Au2(SeO3)2(SeO4) in Cmc21, cadmium at the gold position (Cd_Au)
functional: DFT-HSE06
E(0/1-) - E_VBM: 1.01 eV
E_CBM - E(0/1-): 1.66 eV

K3Ag3SbAs in R3m
functional: SOGGA11
optical transition energy (median): 2.919 eV

Sc5Sn3/CdZnTe2(001)
functional: DFT-r2SCAN
interfacial energy: -0.28 J/m^2

Ta6FeRu in C2/m, superlattice with a 2 + 2 repeat
functional: PET-OMat-S (machine-learned potential)
isotropic shear modulus μ (Hill approximation): 65.48 GPa
aggregate Young's modulus Y (VRH): 177.5 GPa
VRH Poisson's ratio: 0.356
polycrystalline longitudinal sound velocity: 4.344 km/s
transverse sound velocity vt of the polycrystalline aggregate: 2.056 km/s
Debye temperature ΘD from the average sound velocity: 269.7 K